Calculations on the (110) surface of NiIrCuGa (F-43m) (ending in NiIrCuGa over NiIrCuGa) with r2SCAN meta-GGA yield a tensile surface stress averaged over directions of 3.6 N/m.
Calculations on the (100) surface of EuHg (Pm-3m) (ending in half a plane of Hg over Eu) with r2SCAN meta-GGA yield a tensile surface stress averaged over directions of 0.1 N/m.
With r2SCAN meta-GGA, we obtain for the (111) surface of β-MgPd3 (Pm-3m) (ending in MgPd3 over MgPd3) a tensile surface stress averaged over directions of 1.7 N/m.
Calculations on a (100) slab of BiSn3Se6 (#11) (top layer Sn, then Se and SnSe) with r2SCAN+rVV10 yield a tensile surface stress averaged over directions of 0.8 N/m.
Calculations on the (0001) surface of SmPdP (P63/mmc) (ending in half a plane of Sm over PdP) with r2SCAN meta-GGA yield a tensile surface stress averaged over directions of -0.1 N/m.
Calculations on a (001) slab of HfTi2Pt4Sb4 (#121) (top layer half a plane of HfSb2, then 2 Pt) with r2SCAN meta-GGA yield a tensile surface stress averaged over directions of 0.7 N/m.
Calculations on the (001) surface of TlSn2Br5 (I4/mcm) (ending in half a plane of Sn2Br over 2 Br) with r2SCAN+rVV10 yield a tensile surface stress averaged over directions of 0.3 N/m.
Calculations on a (10-10) slab of YCuIn (#189) (top layer half a plane of YCuIn, then In) with r2SCAN meta-GGA yield a tensile surface stress averaged over directions of 0.8 N/m.
With r2SCAN meta-GGA, we obtain for a (100) slab of B1 scandium monosulfide (top layer ScS, then ScS) a tensile surface stress averaged over directions of 2.1 N/m.
With r2SCAN+rVV10, we obtain for a (11-20) slab of Hg4CdTe5 (#156) (top layer Hg4CdTe5, then Hg4CdTe5) a tensile surface stress averaged over directions of 0.2 N/m.
Calculations on the (10-10) surface of In6Bi (R-3) (ending in In over In and In) with r2SCAN meta-GGA yield a tensile surface stress averaged over directions of -0.1 N/m.
Calculations on a (100) slab of orthorhombic dinickel silicide (top layer Ni, then Ni and Si) with r2SCAN meta-GGA yield a tensile surface stress averaged over directions of 2.4 N/m.